Simulation summary

KRbSe2O8F2 (P1) by HSE06 hybrid DFT → cell volume per atom 17.7 A^3/atom
Fe2Cr3O8 (R3m) by optB88-vdW → cell volume per atom 10.7 A^3/atom
Cu3TaTe2Se2 (Cmm2) by r2SCAN+rVV10 → cell volume per atom 23.9 A^3/atom
FePd3As2 (C2/m) by r2SCAN meta-GGA → cell volume per atom 15.4 A^3/atom
BaMnRuAs2 (I-4m2) by r2SCAN meta-GGA → cell volume per atom 21.5 A^3/atom
ScGeSe3 (Cmc21) by HSE06+D3 → cell volume per atom 22.6 A^3/atom
GaAl5PAs5 (P3m1), under biaxial strain of -1.2% in the (0001) plane by SCAN → cell volume per atom 22.0 A^3/atom
LiSbTe2 (P4mm) by HSE06 hybrid DFT → cell volume per atom 29.0 A^3/atom
HgPbF6 (P-3) by DFT (PBEsol) → cell volume per atom 19.7 A^3/atom
VSnO4 (Cmmm) by HISS → cell volume per atom 10.6 A^3/atom
Mn2ZnGa (I4/mmm) by r2SCAN meta-GGA → cell volume per atom 14.1 A^3/atom
Ag2Ga3 (P-3m1) by MACE-MPA-0 (machine-learned potential) → cell volume per atom 19.6 A^3/atom